Computed values

r²SCAN+rVV10 predicts that orthorhombic PBr7 (tetrabromophosphonium tribromide) (space group Pnma) has an elastic constant C44 of 4.8 GPa, an elastic constant C55 of 4.9 GPa and an elastic constant C66 of 3.6 GPa. r²SCAN+rVV10 gives C10H23NOZn (space group P-1) an elastic constant C44 of 3.2 GPa, an elastic constant C55 of 4.2 GPa, an elastic constant C66 of 6.1 GPa, an elastic constant C14 of -0.1 GPa, an elastic constant C15 of -1.1 GPa and an elastic constant C16 of -2.6 GPa. r²SCAN gives tetragonal La5GaAl2 (space group I4/mcm) an elastic constant C11 of 84.9 GPa, an elastic constant C12 of 21.3 GPa, an elastic constant C13 of 32.0 GPa, an elastic constant C33 of 49.8 GPa, an elastic constant C44 of 23.4 GPa and an elastic constant C66 of 21.7 GPa. r²SCAN gives monoclinic Sc4GeAs2Se (space group P2/m) an elastic constant C44 of 69.2 GPa, an elastic constant C55 of 68.7 GPa, an elastic constant C66 of 55.3 GPa, an elastic constant C15 of -18.3 GPa, an elastic constant C25 of 19.3 GPa and an elastic constant C35 of -2.4 GPa. r²SCAN+rVV10 predicts that monoclinic BiInTeS2 (space group P21/m) has an elastic constant C44 of 23.5 GPa, an elastic constant C55 of 21.4 GPa, an elastic constant C66 of 10.5 GPa, an elastic constant C15 of -18.0 GPa, an elastic constant C25 of -6.8 GPa and an elastic constant C35 of -4.7 GPa. r²SCAN gives rhombohedral Ba2Pd6SnB (space group R-3m) an elastic constant C11 of 115 GPa, an elastic constant C12 of 68.4 GPa, an elastic constant C13 of 76.1 GPa, an elastic constant C33 of 132 GPa, an elastic constant C44 of 27.1 GPa and an elastic constant C14 of -6.6 GPa. r²SCAN predicts that hexagonal SrYNi2P2 (space group P63/mmc) has an elastic constant C11 of 206 GPa, an elastic constant C12 of 83.9 GPa, an elastic constant C13 of 57.7 GPa, an elastic constant C33 of 148 GPa and an elastic constant C44 of 49.1 GPa. r²SCAN predicts that orthorhombic Y2GaSi3 (space group Imm2) has an elastic constant C44 of 38.3 GPa, an elastic constant C55 of 48.9 GPa and an elastic constant C66 of 44.7 GPa. r²SCAN gives monoclinic Y4Sc3S8 (space group C2/m) an elastic constant C46 of 0.4 GPa. r²SCAN gives orthorhombic K2Hf2O5 (space group Pnna) an elastic constant C11 of 200 GPa, an elastic constant C12 of 88.0 GPa, an elastic constant C13 of 45.1 GPa, an elastic constant C22 of 187 GPa, an elastic constant C23 of 68.6 GPa and an elastic constant C33 of 116 GPa. r²SCAN+rVV10 gives Nb2NiSe2S4 (space group C2/m) an elastic constant C44 of 29.1 GPa, an elastic constant C55 of 15.9 GPa, an elastic constant C66 of 7.3 GPa, an elastic constant C15 of 3.6 GPa, an elastic constant C25 of 3.8 GPa and an elastic constant C35 of 19.2 GPa. r²SCAN+U gives monoclinic La2ZnNiO6 (space group C2/m) (remark: elastically unstable) an elastic constant C44 of 31.9 GPa, an elastic constant C55 of 79.7 GPa, an elastic constant C66 of 5.8 GPa, an elastic constant C15 of -11.9 GPa, an elastic constant C25 of -1.3 GPa and an elastic constant C35 of 0.3 GPa. r²SCAN predicts that triclinic Ba3Bi2O6 (space group P-1) has an elastic constant C24 of 6.0 GPa, an elastic constant C25 of 1.2 GPa, an elastic constant C26 of 1.6 GPa, an elastic constant C34 of 2.5 GPa, an elastic constant C35 of 1.9 GPa and an elastic constant C36 of 1.4 GPa. r²SCAN+U predicts that orthorhombic CaYMn2O6 (space group Pmn21) has an elastic constant C11 of 281 GPa, an elastic constant C12 of 144 GPa, an elastic constant C13 of 151 GPa, an elastic constant C22 of 273 GPa, an elastic constant C23 of 127 GPa and an elastic constant C33 of 290 GPa. r²SCAN gives orthorhombic SrPdIn (space group Pnma) an elastic constant C11 of 82.6 GPa, an elastic constant C12 of 43.2 GPa, an elastic constant C13 of 39.9 GPa, an elastic constant C22 of 80.6 GPa, an elastic constant C23 of 52.9 GPa and an elastic constant C33 of 86.5 GPa. r²SCAN predicts that hexagonal VNi6Pt (space group P-6m2) has an elastic constant C11 of 343 GPa, an elastic constant C12 of 164 GPa, an elastic constant C13 of 136 GPa, an elastic constant C33 of 376 GPa and an elastic constant C44 of 65.2 GPa. r²SCAN+rVV10 gives orthorhombic K2NaInSb2 (space group Cmce) an elastic constant C11 of 45.1 GPa, an elastic constant C12 of 13.8 GPa, an elastic constant C13 of 11.7 GPa, an elastic constant C22 of 37.3 GPa, an elastic constant C23 of 14.2 GPa and an elastic constant C33 of 44.1 GPa. r²SCAN predicts that rhombohedral Mg3Ir2In2 (space group R-3m) has an elastic constant C11 of 183 GPa, an elastic constant C12 of 127 GPa, an elastic constant C13 of 50.7 GPa, an elastic constant C33 of 134 GPa, an elastic constant C44 of 19.8 GPa and an elastic constant C14 of -6.8 GPa. r²SCAN gives Gd2PtAl6Si4 (space group R-3m) an elastic constant C11 of 170 GPa, an elastic constant C12 of 60.0 GPa, an elastic constant C13 of 50.4 GPa, an elastic constant C33 of 153 GPa, an elastic constant C44 of 53.6 GPa and an elastic constant C14 of 12.4 GPa. r²SCAN gives monoclinic Cs2Ca3(SO4)4 (space group P21/c) an elastic constant C11 of 37.7 GPa, an elastic constant C12 of 18.4 GPa, an elastic constant C13 of 24.5 GPa, an elastic constant C22 of 56.6 GPa, an elastic constant C23 of 25.9 GPa and an elastic constant C33 of 94.0 GPa. r²SCAN+rVV10 gives cubic Rh4InBi12 (space group Im-3) an elastic constant C11 of 156 GPa, an elastic constant C12 of 46.1 GPa and an elastic constant C44 of 28.9 GPa. r²SCAN gives monoclinic SnTaO3 (space group C2) an elastic constant C11 of 149 GPa, an elastic constant C12 of 72.5 GPa, an elastic constant C13 of 5.5 GPa, an elastic constant C22 of 133 GPa, an elastic constant C23 of -8.7 GPa and an elastic constant C33 of 228 GPa. r²SCAN gives hexagonal MgV4GaC2 (space group P-6m2) an elastic constant C11 of 313 GPa, an elastic constant C12 of 64.9 GPa, an elastic constant C13 of 80.2 GPa, an elastic constant C33 of 267 GPa and an elastic constant C44 of 96.9 GPa. r²SCAN predicts that breyite (monocalcium silicate) has an elastic constant C44 of 29.8 GPa, an elastic constant C55 of 33.9 GPa, an elastic constant C66 of 52.0 GPa, an elastic constant C14 of -3.5 GPa, an elastic constant C15 of 5.0 GPa and an elastic constant C16 of -13.1 GPa. r²SCAN gives monoclinic La2CuP2O (space group C2/m) an elastic constant C46 of -15.7 GPa. r²SCAN+rVV10 predicts that tetragonal In2BiAs (space group I-42d) has an elastic constant C11 of 66.8 GPa, an elastic constant C12 of 38.0 GPa, an elastic constant C13 of 38.5 GPa, an elastic constant C33 of 65.8 GPa, an elastic constant C44 of 29.8 GPa and an elastic constant C66 of 28.6 GPa. r²SCAN gives tetragonal Sr5Ag2O8 (space group I4/mmm) an elastic constant C11 of 155 GPa, an elastic constant C12 of 125 GPa, an elastic constant C13 of 34.9 GPa, an elastic constant C33 of 195 GPa, an elastic constant C44 of 27.8 GPa and an elastic constant C66 of 85.4 GPa. r²SCAN+rVV10 gives monoclinic C14H10F2N2 (space group P21/c) an elastic constant C46 of 4.9 GPa. r²SCAN predicts that tetragonal BaSr2Pd2 (space group P4/mbm) has an elastic constant C11 of 50.4 GPa, an elastic constant C12 of 24.7 GPa, an elastic constant C13 of 21.1 GPa, an elastic constant C33 of 49.2 GPa, an elastic constant C44 of 19.1 GPa and an elastic constant C66 of 20.1 GPa. r²SCAN+U gives orthorhombic U2O2Cl5 (space group Cmmm) an elastic constant C44 of 2.1 GPa, an elastic constant C55 of 9.6 GPa and an elastic constant C66 of 18.2 GPa. r²SCAN gives Y2FeNiC (space group P4/mmm) an elastic constant C11 of 219 GPa, an elastic constant C12 of 45.3 GPa, an elastic constant C13 of 27.8 GPa, an elastic constant C33 of 292 GPa, an elastic constant C44 of 36.2 GPa and an elastic constant C66 of 45.0 GPa. r²SCAN predicts that trigonal HfZr3N2 (space group P-3m1) has an elastic constant C11 of 330 GPa, an elastic constant C12 of 60.9 GPa, an elastic constant C13 of 89.2 GPa, an elastic constant C33 of 327 GPa, an elastic constant C44 of 51.1 GPa and an elastic constant C14 of 35.9 GPa.